Simulation summary

crystal  space group  system  observed  theory  result
CaYAs  Pnma, No. 62  nonmagnetic calculation  -  DFT-PBE  density 4.13 g/cm^3; cohesive energy (E_coh) 3.87 eV/atom; electronic density of states at the Fermi level N(E_F) 1.27 per eV per atom
Sr2RhSbO6  R-3, No. 148  -  -  DFT-r2SCAN  density 6.55 g/cm^3; decomposition energy ΔE_d (compound minus competing phases) 23 meV atom⁻¹; cohesive energy (E_coh) 4.99 eV/atom
hexagonal close-packed lutetium  -  -  density 9800 kg/m³ (hcp), a = 3.516 Å  DFT-PBEsol  density 10.58 g/cm^3; mean nearest-neighbour distance 3.330 Å; a 3.446 Å; c-axis length 5.341 Å; mean distance d_avg of the 12 nearest atoms from the Lu site 3.388 Å
Co8Al  R-3, No. 148  -  -  DFT-r2SCAN  density 8.21 g/cm^3; decomposition energy ΔE_d (compound minus competing phases) 26 meV atom⁻¹; cohesive energy (E_coh) 4.69 eV/atom; electronic density of states at the Fermi level N(E_F) 0.81 per eV per atom
ThMn12-type YFe12  -  -  -  DFT-PBE  density 7.57 g/cm^3; decomposition energy ΔE_d (compound minus competing phases) 21 meV atom⁻¹; cohesive energy (E_coh) 4.86 eV/atom; electronic density of states at the Fermi level N(E_F) 1.02 per eV per atom
Na5(HPO4)(PO4)  Cm  -  -  DFT-r2SCAN  density 2.51 g/cm^3; decomposition energy ΔE_d (compound minus competing phases) 35 meV atom⁻¹; cohesive energy (E_coh) 4.56 eV/atom
Co4BP  P-6, No. 174  -  -  DFT-r2SCAN  density 7.95 g/cm^3; decomposition energy ΔE_d (compound minus competing phases) 98 meV atom⁻¹; cohesive energy (E_coh) 4.97 eV/atom; electronic density of states at the Fermi level N(E_F) 0.19 per eV per atom
BaCuSi  P63/mmc, No. 194  -  -  DFT-PBE  density 5.00 g/cm^3; decomposition energy ΔE_d (compound minus competing phases) 38 meV atom⁻¹; cohesive energy (E_coh) 3.60 eV/atom; electronic density of states at the Fermi level N(E_F) 0.73 per eV per atom
Li3NbS4  Pm-3m, No. 221  -  Li3NbS4 (rock salt): density 2.92 g/cm³ (powder, mechanochemically prepared, may contain amorphous phase, gas pycnometry)  DFT-r2SCAN  density 3.22 g/cm^3; decomposition energy ΔE_d (compound minus competing phases) 258 meV atom⁻¹; cohesive energy (E_coh) 3.97 eV/atom; electronic density of states at the Fermi level N(E_F) 0.38 per eV per atom
RaCl2  Fm-3m  -  RaCl2 (phase not stated): density 4.91 g/cm³ (monoclinic)  DFT-PBE  density 4.56 g/cm^3; cohesive energy (E_coh) 3.97 eV/atom
LiCa10La  P4/mmm  -  -  DFT-r2SCAN  density 1.84 g/cm^3; decomposition energy ΔE_d (compound minus competing phases) 22 meV atom⁻¹; cohesive energy (E_coh) 2.18 eV/atom; electronic density of states at the Fermi level N(E_F) 1.08 per eV per atom
ScNi4Tl  F-43m  -  -  DFT-r2SCAN  density 9.93 g/cm^3; decomposition energy ΔE_d (compound minus competing phases) 22 meV atom⁻¹; cohesive energy (E_coh) 4.36 eV/atom; electronic density of states at the Fermi level N(E_F) 0.72 per eV per atom